Calculations on Se vacancy in Zn8TeSe7 (space group F-43m) (site 24g at 0.5 0.25 0.25) with r2SCAN with HSE06 band edges (remark: further charges may be stable) yield a charge-state transition level (2+/0) referenced to the VBM of 1.09 eV and a charge-state transition level (2+/0) under the CBM of 1.04 eV.

Calculations on VFe2Pt (space group P4/mmm, tetragonal) with r2SCAN yield a modulus of rigidity (G) of 95.9 GPa, an E of 245 GPa, a transverse contraction ratio of 0.28, a mass density of 11.3 g/cm3, an incompressibility K of 182 GPa and a universal anisotropy index (5G_V/GR + KV/KR − 6) of 1.0.

With r2SCAN with HSE06 band edges, we obtain for a N atom occupying an O lattice site (N_{O}) in 2H delafossite silver cobalt oxide a no. of unpaired electrons for defect charge 0 of 1 and a no. of unpaired electrons for defect charge -1 of 0.00.

With r2SCAN, we obtain for LaIr5 (space group P6/mmm) an average Bader volume of La of 19.0 Å³ and an average Bader volume of Ir of 17.5 Å³.

With PBEsol, we obtain for Na2LiCe3S6 (space group C2/m) a mass density of 4.038 g/cm3, a ⟨dNN⟩ of 2.810 angstrom, a unit-cell edge length a of 7.029 angstrom, a b lattice parameter of 12.17 angstrom, a c lattice constant of 6.816 angstrom and a conventional-cell β of 110.1 degrees.

Calculations on Y3MgPd3 (space group Cmcm, orthorhombic) with r2SCAN yield an ωp of 3.34 eV, a root-mean-square Fermi velocity of 3.93 ×10⁵ m/s, a resistivity–mean free path product (ρλ) of 18.7 ×10⁻¹⁶ Ω m², a min. plasma freq. of 2.11 eV, a maximum plasma frequency of 4.53 eV and a ρλ product along the best axis of 11.0 ×10⁻¹⁶ Ω m².

With r2SCAN+rVV10, we obtain for Y6Sb2TeSe3 (space group C2/m, monoclinic) an ε2 at 0.5 eV excluding the intraband (Drude) term of 49, an ε2 at 0.75 eV excluding the intraband (Drude) term of 22, an ε2 at 1 eV excluding the intraband (Drude) term of 13, an ε2 at 1.25 eV excluding the intraband (Drude) term of 7.0, an ε2 at 1.5 eV excluding the intraband (Drude) term of 5.0 and an ε2 at 2 eV excluding the intraband (Drude) term of 4.5.

Calculations on a (10-14)-oriented Ba2NiTeO6 surface (space group R-3m, rhombohedral) (terminated by half a plane of Ba, with O beneath, from the bulk band edges) with HSE06 yield a surface ionization energy of 5.37 eV.

With r2SCAN, we obtain for Ti2Co3Sn (space group P-3m1) an ωp of 1.75 eV, a root-mean-square Fermi velocity of 2.60 ×10⁵ m/s, a resistivity–mean free path product (ρλ) of 45.3 ×10⁻¹⁶ Ω m², a min. plasma freq. of 1.67 eV, a maximum plasma frequency of 1.88 eV and a ρλ product along the best axis of 38.4 ×10⁻¹⁶ Ω m².

Calculations on a neutral Ti vacancy (V_{Ti}) in orthorhombic GdTiO3 (Ti-rich) with r2SCAN+U yield an E_form of 2.70 eV.

With r2SCAN+U+rVV10 shifted to the HSE06 gap, we obtain for NaSn2VCl8 (space group P2/m, monoclinic) a calculated offset of the absorption onset above the band gap of 0.31 eV, a photon energy hν at the 10 per micron onset of direct absorption of 3.57 eV, an α_dir(589 nm) of 0.031 per μm and an ideal PCE at 0.5 μm absorber thickness (direct transitions only) of 12.2 %.

Calculations on amorphous N31H26Si23C20 at 2.621 g/cm³ with r2SCAN+rVV10 (remark: a learned potential made the glass; this method failed its lab check; its conductivities tend to be low) yield a 100 K thermal conductivity by the Allen-Feldman (AF) method of 0.442 W/(m K), a 150 K thermal conductivity by the Allen-Feldman (AF) method of 0.710 W/(m K), a 200 K thermal conductivity by the Allen-Feldman (AF) method of 0.915 W/(m K), a 250 K thermal conductivity by the Allen-Feldman (AF) method of 1.07 W/(m K), a 400 K thermal conductivity by the Allen-Feldman (AF) method of 1.32 W/(m K) and a 500 K thermal conductivity by the Allen-Feldman (AF) method of 1.41 W/(m K).

With r2SCAN, we obtain for Eu2Ir3Ga9 (space group Cmcm, orthorhombic) an average Bader volume of Eu of 17.9 Å³, an average Bader volume of Ir of 22.6 Å³ and an average Bader volume of Ga of 15.0 Å³.

Calculations on ScCo2Zn (space group Cmcm, orthorhombic) with PBEsol yield a net magnetic moment μ of 0.00 μ_B/atom.

Calculations on Pd3Ga (space group Cmcm, orthorhombic) with r2SCAN yield a ratio of absorption cross-section to particle volume for a small sphere suspended in water at wavelengths of 400 to 700 nm of 20 μm²/μm³ and a ratio of absorption cross-section to particle volume for a small sphere suspended in water at wavelengths of 700 to 1350 nm of 4.8 μm²/μm³.

With r2SCAN, we obtain for TiFeCo2Ir2Ga2 (space group P-4m2, tetragonal) a density of states at the Fermi energy including spin-orbit interaction of 0.19 per eV per atom.